Simulation summary

Task: estimate the PBEsol result for Ti10Mn8FeCu intermetallic (I4/mmm, No. 139).
Answer: cell volume (Z = 2) 511.0 Å³ and volume per atom 12.77 Å³

Task: estimate the r²SCAN+rVV10 result for K3SbTe3 (P2_13, No. 198).
Answer: cell volume 1094 Å³, number of formula units Z 4 and volume per atom 39.07 Å³

Q: What does PBEsol give for the zirconium rhodium phosphide ZrRhP (F-43m, No. 216)?
A: The cell volume is 207.4 Å³ and the number of formula units Z is 4.

Task: estimate the HSE06 result for the cesium mercury telluride Cs2HgTe2 (Ibam, No. 72).
Answer: cell volume (Z = 4) 940.9 Å³

Task: estimate the r2SCAN result for RbIn(OH)4 (I-4, No. 82).
Answer: cell volume (20 atoms) 257.4 Å³

Q: What does r2SCAN give for Mg3AuAl4(HPO4)4(PO4)4·8H2O (P1, No. 1)?
A: The cell volume (Z = 1) is 776.0 Å³ and the volume per atom is 10.21 Å³.

Q: What does SevenNet-l3i5 (machine-learned potential) give for Al5P3As2 (R3m)?
A: The cell volume (hexagonal axes) is 652.8 Å³ and the number of formula units Z is 3.

Task: estimate the PBEsol result for 6H-SiC.
Answer: cell volume 124.2 Å³, number of atoms in the cell 12 and volume per atom 10.35 Å³

Q: What does PET-OMat-S (machine-learned potential) give for the rubidium lead copper bromide Rb2PbCuBr6 (Fm-3m, No. 225)?
A: The cell volume is 1359 Å³, the number of formula units Z is 4 and the volume per atom is 33.97 Å³.

Q: What does r2SCAN give for Sr2Pt2Ga intermetallic (C2/c, No. 15)?
A: The cell volume (Z = 4) is 469.6 Å³.

Q: What does PBEsol give for the vanadium titanium carbide VTiC2 (P4/mmm, No. 123)?
A: The cell volume is 37.38 Å³ and the number of atoms in the cell is 4.

Q: What does PET-OMat-S (machine-learned potential) give for the indium iron fluoride In2FeF4 (I4/mmm, No. 139) (remark: doubtful: it relaxed to a cell whose proportions differ from the given one's by over 8%)?
A: The cell volume is 251.2 Å³ and the number of atoms in the cell is 14.

Task: estimate the r²SCAN+U+rVV10 result for the lithium chromium fluoride LiCrF6 (P-1, No. 2).
Answer: cell volume 524.8 Å³ and number of formula units Z 5

Q: What does WC give for the magnesium mercury cadmium sulfide MgHgCdS3 (P3m1, No. 156)?
A: The cell volume is 290.6 Å³, the number of atoms in the cell is 12 and the volume per atom is 24.22 Å³.

Task: estimate the PET-OMat-S+D3(BJ) (machine-learned potential) result for wurtzite GaAs.
Answer: cell volume 91.84 Å³ and number of atoms in the cell 4

Task: estimate the r2SCAN result for the cadmium selenide CdSe (Fm-3m, No. 225).
Answer: cell volume 184.3 Å³ and number of atoms in the cell 8

Q: What does PBEsol give for SrGaSn3 (I4mm)?
A: The cell volume is 279.0 Å³ and the number of formula units Z is 2.

Q: What does r²SCAN+rVV10 give for C5H8N2O5 (P-1, No. 2)?
A: The cell volume is 334.8 Å³ and the number of atoms in the cell is 40.

Q: What does PBEsol give for Sr2Mo4SiGe3C2 (I4mm)?
A: The cell volume is 400.0 Å³ and the number of atoms in the cell is 24.

Q: What does PBEsol give for the titanium vanadium ruthenium oxide TiV2RuO6 (R3, No. 146)?
A: The cell volume (hexagonal axes) is 297.0 Å³ and the number of atoms in the cell is 30.

Q: What does SevenNet-l3i5 (machine-learned potential) give for Na2HOCl (P2_1/m, No. 11)?
A: The cell volume is 159.7 Å³ and the number of formula units Z is 2.

Task: estimate the rev-vdW-DF2 result for SnTiSe2Te2 (P3m1).
Answer: cell volume (Z = 1) 167.0 Å³ and volume per atom 27.84 Å³

Q: What does r2SCAN give for ordered Cd0.25Zn0.75WO4 (P2, No. 3)?
A: The cell volume (24 atoms) is 272.7 Å³.

Q: What does r²SCAN+rVV10 give for Pb4SSeTe2 (Pm, No. 6)?
A: The cell volume is 255.0 Å³, the number of formula units Z is 1 and the volume per atom is 31.87 Å³.

Q: What does r²SCAN+rVV10 give for Ti3SiC4 (P-6m2)?
A: The cell volume (8 atoms) is 90.86 Å³ and the volume per atom is 11.36 Å³.

Q: What does rev-vdW-DF2 give for Sb2SeTe2 (R3m)?
A: The cell volume (hexagonal axes, 15 atoms) is 460.3 Å³.

Task: estimate the r2SCAN result for the zirconium manganese arsenide ZrMn4As2 (P4_2/mnm, No. 136).
Answer: cell volume (Z = 2) 210.1 Å³

Task: estimate the PET-OMat-S (machine-learned potential) result for HfTi4C2N3 (Imm2, No. 44).
Answer: cell volume 206.8 Å³ and number of formula units Z 2

Q: What does PBE give for full-Heusler Ru2TaGa?
A: The cell volume (Z = 4) is 237.6 Å³.

Q: What does r2SCAN give for Ag4Au3Cd4 intermetallic (Immm, No. 71)?
A: The cell volume (Z = 2) is 403.0 Å³ and the volume per atom is 18.32 Å³.

Q: What does mBEEF give for Si7C (P-4m2)?
A: The cell volume (Z = 1) is 137.5 Å³.

Task: estimate the r²SCAN+rVV10 result for the cesium barium tantalum oxide Cs3Ba2TaO6 (C2/m, No. 12).
Answer: cell volume (24 atoms) 479.3 Å³